Within DFT-HSE06, Cu<sub>2</sub>SbBr<sub>6</sub> [C2/m] is found to have a calculated band gap in one spin channel of 2.68 eV.